Simulation summary

Within r²SCAN, CaIn2S4 [Cccm] is found to have an effective mass of holes in the b direction of 0.54 mₑ, a m*_h,∥c of 1.1 mₑ and an a-axis hole effective mass of 1.6 mₑ. Ba3Al2N4 [Pnna] was studied in r²SCAN, where its m*_h,∥c equals 1.1 mₑ, its a-axis hole effective mass equals 1.6 mₑ and its effective mass of holes in the b direction equals 7.2 mₑ. SiO2 [Cmcm] was studied in r²SCAN, where its m*_h,∥c equals 1.1 mₑ, its effective mass of holes in the b direction equals 1.7 mₑ and its a-axis hole effective mass equals 6.2 mₑ. Rb2KScBr6 [C2/m] was studied in r2SCAN+rVV10, where its effective mass of holes in the b direction equals 1.1 mₑ, its m_h* (4° from c) equals 6.6 mₑ and its effective hole mass along a direction tilted 4° from the normal to the b–c plane equals 47 mₑ. CeTbAgS4 [Imma] was studied in r2SCAN+rVV10, where its m*_h,∥c equals 1.4 mₑ, its effective mass of holes in the b direction equals 1.8 mₑ and its a-axis hole effective mass equals 2.2 mₑ. In3ZrF7 [P1] was studied in r2SCAN+rVV10, where its effective hole mass along a direction tilted 23° from the normal to the a–b plane equals 0.67 mₑ, its hole effective mass at 20 degrees from the crystallographic a direction equals 1.6 mₑ and its hole effective mass at 10° from the b axis equals 2.6 mₑ. Within r²SCAN, Rb3TcN3 [P21/c] is found to have a hole effective mass at 13 degrees from the crystallographic a direction of 3.5 mₑ, an effective hole mass along a direction tilted 13° from the normal to the a–b plane of 7.7 mₑ and an effective mass of holes in the b direction of 14 mₑ. RbIrSbO6 [P312] was studied in r²SCAN, where its hole effective mass m_h* in the (001) plane equals 4.7 mₑ. Bi2ZnO5 [Pbca] was studied in r²SCAN, where its a-axis hole effective mass equals 3.3 mₑ, its m*_h,∥c equals 7.2 mₑ and its effective mass of holes in the b direction equals 27 mₑ. Mn2NbO3(PO4) [Cm] was studied in r2SCAN+U, where its hole effective mass along [10−1] equals 2.1 mₑ, its effective mass of holes in the b direction equals 6.7 mₑ and its effective mass of holes at an angle of 14° to [101] equals 13 mₑ. Zr2N2Te [Immm] was studied in r²SCAN, where its effective mass of holes in the b direction equals 0.34 mₑ, its a-axis hole effective mass equals 1.1 mₑ and its m*_h,∥c equals 6.6 mₑ. Within r²SCAN, NaAlP [C2/m] is found to have an effective mass of holes at an angle of 9° to [10−1] of 0.43 mₑ, an effective mass of holes in the b direction of 1.2 mₑ and an effective mass of holes at an angle of 9° to [101] of 1.4 mₑ.